Formula; Symmetry; Method; Volume of the unit cell [Å³]; Number of atoms in the cell
CGe₃; Imm2; r2SCAN; 272.4; 16